Computed values

the zinc cobalt iron oxide ZnCoFe₄O₈ in F4̄3m, cubic was studied in r2SCAN+U and HSE06, where its highest electromechanical coupling k² in the thickness-shear mode equals 0.0 %, its max. e31,f (clamped film) equals 0.02 C m⁻² and its energy-harvesting figure of merit FOM_max equals 0 GPa.

Ba₃FeSbO₇ in I4mm, tetragonal (T = 300 K) was studied in r2SCAN+U, where its frequency at 50% cumulative lattice thermal conductivity for 100 nm grains equals 77 cm^-1 and its frequency at 90% cumulative lattice thermal conductivity for 100 nm grains equals 300 cm^-1.

Within r²SCAN, the lanthanum cobalt nickel arsenide La₂Co₃NiAs₄ in P4̄m2, tetragonal is found to have a highest spin moment in any atom-centred sphere of 1.46 Bohr magnetons.

A Hᵢ center in ordered MgBr₀.₅Cl₁.₅ in R3̄m, rhombohedral was studied in r2SCAN+rVV10 with HSE06 band edges, where its E(+/0) - E_VBM equals 3.69 eV, its donor ionization energy (+/0) equals 2.83 eV, its acceptor ionization energy (0/−) equals 3.90 eV and its E_CBM - E(0/−) equals 2.62 eV.

In3GaN4 in Cm was studied in r²SCAN, where its dE_g/dT due to thermal expansion at room temperature equals -0.04 meV/K, its lattice expansion contribution to the zero-point renormalization of the band gap equals -23 meV and its thermal expansion contribution to the band gap renormalization at room temperature (including zero-point expansion) equals -28 meV.

Within r2SCAN with spin–orbit coupling, the yttrium scandium uranium oxide YScUO₆ in P3̄1c, trigonal is found to have a valence-band spin-splitting energy of 0.00 meV, a coefficient α of the SOC-induced valence-band spin splitting of 0.00 eV Å, a CB spin splitting of 0.00 meV and a spin-splitting coefficient α for conduction electrons of 0.00 eV Å.

Within r²SCAN, C14 Laves phase HoRe₂ is found to have an average QTAIM charge of Ho of 1.51 e and an average QTAIM charge of Re of -0.75 e.

Within r²SCAN, intermetallic ScCo₄Pd in F4̄3m, cubic is found to have a Sc atomic magnetic moment μ(Sc) of -0.36 Bohr magnetons, a Co atomic magnetic moment μ(Co) of 1.91 Bohr magnetons and a Pd atomic magnetic moment μ(Pd) of 0.20 Bohr magnetons.

A (110) slab of gallium tantalum oxide GaTaO₄ in Pnc2, orthorhombic (8.5-Å-thick slab) was studied in GGA-PBEsol, where its E_vac − E_CBM equals 5.1 eV.

intermetallic Ba₃Zn₂Ga₂ in C2/m, monoclinic was studied in r²SCAN, where its V_zz(Zn) equals 8.30 ×10²¹ V/m², its η of the EFG at Zn equals 0.21, its magnitude of the Zn quadrupole coupling constant equals 24.5 MHz, its Zn NQR frequency ν_NQR (highest line) equals 7.28 MHz, its V_zz(Ga) equals -4.02 ×10²¹ V/m² and its η of the EFG at Ga equals 0.61.

intermetallic Rb₂LiSn₄ in P1̄, triclinic was studied in r²SCAN, where its minimum lithium–tin bond distance d_min equals 2.90 Å and its minimum rubidium–tin bond distance d_min equals 3.58 Å.

Within r²SCAN, the vanadium tin sulfide VSnS₄ in I4̄, tetragonal is found to have a formation energy of -0.6 eV per atom.